Calculated properties

La2SiO4Se in P2/c
functional: DFT-PBE
E$_{form}$: -3.01 eV atom⁻¹

Cl8 N2 O4 S5 in #5
functional: r2SCAN+D4
E$_{form}$: -0.33 eV atom⁻¹

CsRbHfCl6 in F-43m
functional: DFT (r2SCAN)
E$_{form}$: -2.32 eV atom⁻¹

La3MgO5Cl in P4/nmm
functional: DFT (r2SCAN)
E$_{form}$: -3.39 eV atom⁻¹

Ag2Cd5In4Se12 in I222
functional: r2SCAN+rVV10
E$_{form}$: -0.64 eV atom⁻¹

Al3 Br3 I12 La2 in #146
functional: DFT (r2SCAN)
E$_{form}$: -1.27 eV atom⁻¹

rock-salt potassium iodide
functional: r2SCAN+rVV10
E$_{form}$: -1.69 eV atom⁻¹
experiment: formation enthalpy -327.65 kJ/mol (298 K)

F8 Ru1 Ti1 in #14
functional: r2SCAN+U
E$_{form}$: -2.73 eV atom⁻¹